CaLaGaPb in Amm2, #38 by GGA-PBEsol → unit cell volume (8 atoms) 233.4 Å³
FePO4 in P-1 by r2SCAN+U → cell volume 156.0 Å³, number of formula units Z 2, volume per atom 13.00 Å³
TlAgTe in Pnma, #62 by r2SCAN+rVV10 → volume of the unit cell (Z = 4) 332.3 Å³
W<sub>2</sub>Ga in Fmmm, #69 by HSE → unit cell volume 185.0 Å³, number of atoms in the cell 12
In<sub>2</sub>PAs in P3m1, #156 by GGA-PBEsol → unit cell volume 107.0 Å³, number of formula units Z 1
Au<sub>4</sub>Ga in I-42m, #121 by PET-OMat-S (machine-learned potential) → volume of the conventional unit cell (10 atoms) 192.9 Å³
LaCo<sub>4</sub>Ru in Cmmm, #65 by GGA-PBEsol → unit-cell volume (Z = 2) 172.8 Å³
UH2O4 in Cmce by GGA-PBEsol → volume of the unit cell (28 atoms) 289.6 Å³
K<sub>3</sub>AuGe<sub>4</sub> in Pmmn, #59 by r²SCAN → cell volume (Z = 2) 486.7 Å³
Mg<sub>6</sub>SeS<sub>5</sub> in C2/m, #12 by r²SCAN → unit-cell volume (24 atoms) 434.2 Å³
Ga<sub>4</sub>GeSe<sub>8</sub> in C2/m, #12 by PBE+D3(BJ) → unit cell volume (26 atoms) 655.5 Å³
RuCoIr2Si8 in P2/m by r²SCAN → conventional cell volume (12 atoms) 173.5 Å³
Cd<sub>4</sub>MnS<sub>5</sub> in R3m, #160 by DFT-LDA → conventional cell volume (hexagonal axes) 695.0 Å³, number of atoms in the cell 30
Cu<sub>3</sub>VO<sub>3</sub>Te in R3m, #160 by r²SCAN → cell volume V (hexagonal axes) 402.3 Å³, number of atoms in the cell 24, volume per atom 16.76 Å³
cubic SrTiO3 in Pm-3m by GGA-PBE → cell volume 61.55 Å³, number of formula units Z 1
Ca<sub>4</sub>Zn<sub>3</sub>Cd in Fmmm, #69 by GGA-PBEsol → volume of the conventional unit cell 780.4 Å³, number of formula units Z 4
CaTiTa<sub>3</sub>V<sub>2</sub>Co<sub>2</sub>Ru<sub>4</sub>Sb<sub>7</sub> in P1, #1 by r²SCAN → unit-cell volume (20 atoms) 388.8 Å³
NaY<sub>2</sub>Al<sub>7</sub>C<sub>7</sub> in P6<sub>3</sub>/mmc, #194 by r²SCAN → volume of the conventional unit cell 435.2 Å³, number of formula units Z 2
RbKCa<sub>2</sub>As<sub>2</sub> in P4mm, #99 by HSE → volume of the unit cell (6 atoms) 207.0 Å³
La<sub>2</sub>Ni<sub>2</sub>SiP in P-6m2, #187 by GGA-PBEsol → cell volume (Z = 1) 115.2 Å³
YIr<sub>3</sub> in C2/m, #12 by GGA-PBEsol → unit-cell volume (Z = 6) 413.8 Å³, volume per atom 17.24 Å³
Ga<sub>2</sub>SbSe<sub>4</sub> in I4/m, #87 by PET-OMAD-S (machine-learned potential) → volume of the unit cell 351.1 Å³, number of formula units Z 2
Na<sub>2</sub>CdSnS<sub>4</sub> in Pmn2<sub>1</sub>, #31 by r2SCAN+rVV10 → unit cell volume (16 atoms) 424.5 Å³
HfIn3N4 in Pm-3m by PET-OMAD-S (machine-learned potential) → unit-cell volume (8 atoms) 99.94 Å³